First-principles data

| formula | space group | theory | result |
|---|---|---|---|
| TlHg2PaCl6 | Fm-3m | r2SCAN+rVV10 | cell volume (Z = 4) 1436 Å³; volume per atom 35.91 Å³ |
| beta-Si3N4 | - | PET-MAD-S 1.6+D3(BJ) (machine-learned potential) | cell volume 144.3 Å³; number of atoms in the cell 14 |
| HfTa2N2 | R-3m | DFT (r2SCAN) | cell volume (hexagonal axes) 189.8 Å³; number of atoms in the cell 15 |
| MnAl6Si2 | P-62m | DFT-PBEsol | cell volume 136.2 Å³; number of formula units Z 1 |
| GaIn2Sb3 | P3m1 | RPBE | cell volume (6 atoms) 216.2 Å³; volume per atom 36.03 Å³ |
| Cu2ScGaO4 | P-31m | MACE-MPA-0 (machine-learned potential) | cell volume 295.9 Å³; number of atoms in the cell 24; volume per atom 12.33 Å³ |
| Eu(NH3)(BH4)2 | Pnma | DFT (r2SCAN) | cell volume 520.2 Å³; number of formula units Z 4; volume per atom 8.670 Å³ |
| CsRbV2N4 | F-43m | DFT-PBEsol | cell volume (32 atoms) 561.9 Å³ |
| Ba2InVO6 | P4/mmm | DFT-PBE | cell volume 141.5 Å³; number of formula units Z 1; volume per atom 14.15 Å³ |
| V6Fe3B | Cmcm | DFT (r2SCAN) | cell volume 480.4 Å³; number of formula units Z 4 |
| CdSn3 | I4/mmm | rev-vdW-DF2 | cell volume 212.1 Å³; number of formula units Z 2 |
| hcp Ag | P63/mmc | RPBE | cell volume (2 atoms) 37.39 Å³ |